Crystal & Symmetry & Functional & Remark & Net magnetic moment [μB per formula unit] \\
\hline
CoFeSi & Pnma, orthorhombic & r2SCAN & - & 3.43 \\
Zn₂GeSiN₄ & P2₁, monoclinic & r2SCAN & - & 0.00 \\
WCs₂O₃Te & Cmc2₁, orthorhombic & r²SCAN+rVV10 & - & 0.00 \\
IrLa₂Br₂ & P3̄m1, trigonal & r2SCAN & - & 0.00 \\
Co3Ni & Pm-3m & r2SCAN & - & 6.27 \\
GaCo₂LiO₄ & I4̄2m, tetragonal & ωB97X & - & 0.00 \\
CdHfF6 & Fm-3m & r2SCAN & - & 0.00 \\
MnMg₂H₇ & Cmme, orthorhombic & r2SCAN & - & 0.00 \\
FeCa₂O₃Cl & P4/nmm, tetragonal & r2SCAN & - & 0.00 \\
ZrFe3Co3Ga6 & P-1 & r2SCAN & - & 0.00 \\
PtPd₃Se₄ & P4₂/m, tetragonal & r2SCAN & - & 0.00 \\
Zn₃Co₂Ti & Cmmm, orthorhombic & BEEF-vdW & another spin order may be lower & 1.36 \\
Ti₂NH & I4₁/amd, tetragonal & r2SCAN & - & 0.00 \\
Zn₄B₆O₁₃ & I4̄3m, cubic & r²SCAN+rVV10 & - & 0.00 \\
FeSe & P4/nmm & r2SCAN & - & 0.00 \\
Sc9CO8 & I4/mmm & PBEsol & - & 0.00 \\
Tl₂EuNa & Fm3̄m, cubic & r2SCAN & - & 0.00 \\
Fe₅Te₄ & I4/m, tetragonal & r2SCAN & - & 0.00 \\
cubic CoO & Fm3̄m, cubic & r2SCAN & - & 0.00 \\
Ag2ZnSnTe2S2 & Fmm2 & r²SCAN+rVV10 & - & 0.00 \\
Y₃Se₂ & R3̄m, rhombohedral & r2SCAN & - & 0.79 \\
Ag₆TeO₈ & R3̄, rhombohedral & r2SCAN & - & 0.00 \\
Ti6IrPt5 & C2/m & r2SCAN & - & 0.00 \\
InBr & Pm3̄m, cubic & r²SCAN+rVV10 & - & 0.00 \\
LuSb3O9 & Cc & r²SCAN+rVV10 & - & 0.00 \\
RhPtO₃F & Pm, monoclinic & r2SCAN & - & 0.00 \\
NaSbSe₂ & Cc, monoclinic & r²SCAN+rVV10 & - & 0.00 \\
AlAu₂La & Cmcm, orthorhombic & PBE & - & 0.00 \\
double perovskite MoMnBa₂O₆ & - & PBEsol & other calculations of this phase find no net moment & 4.54 \\
Co₃NaRb₂F₁₂ & C2/m, monoclinic & PBE+U & another spin order may be lower & 4.00 \\
In₃NaS₅ & Pbam, orthorhombic & r2SCAN & - & 0.00 \\
Sn₂Au₃Na & C2/c, monoclinic & r2SCAN & - & 0.00 \\